With PBEsol, we obtain for Cs₄CdC₁₆ [P-3m1, no. 164] (wavelength: 633, thickness: 10) a reflectance difference between polarizations at 633 nm of 33 points and a redness minus yellowness (a* − b*) of 24.